With r²SCAN, we obtain for FeTb2Si2 (C2/m, No. 12) a NN Fe–Si separation of 2.39 Å, a shortest Si–Si bond length of 2.49 Å and a NN Tb–Si separation of 2.91 Å.